{"formula": "lanthanum indium silicide (La2In3Si)", "sg": "Pmm2", "xc": "r²SCAN", "absorption cross section per unit volume of a small sphere in water from 400 to 700 nm [μm²/μm³]": 16, "absorption cross section per unit volume of a small sphere in water from 700 to 1350 nm [μm²/μm³]": 4.5}
{"formula": "HfAlB4", "sg": "Immm", "xc": "r²SCAN", "absorption cross section per unit volume of a small sphere in water from 400 to 700 nm [μm²/μm³]": 14, "absorption cross section per unit volume of a small sphere in water from 700 to 1350 nm [μm²/μm³]": 7.0}
{"formula": "titanium vanadium carbide (Ti2V2C3)", "sg": "C2/m", "xc": "r²SCAN", "absorption cross section per unit volume of a small sphere in water from 400 to 700 nm [μm²/μm³]": 15, "absorption cross section per unit volume of a small sphere in water from 700 to 1350 nm [μm²/μm³]": 5.2}
{"formula": "Nb4CAs2", "sg": "Pbam", "xc": "r²SCAN", "absorption cross section per unit volume of a small sphere in water from 400 to 700 nm [μm²/μm³]": 14, "absorption cross section per unit volume of a small sphere in water from 700 to 1350 nm [μm²/μm³]": 4.7}
{"formula": "bismuth oxide (BiO2)", "sg": "I4_1/amd", "xc": "r²SCAN", "absorption cross section per unit volume of a small sphere in water from 400 to 700 nm [μm²/μm³]": 5.8, "absorption cross section per unit volume of a small sphere in water from 700 to 1350 nm [μm²/μm³]": 29}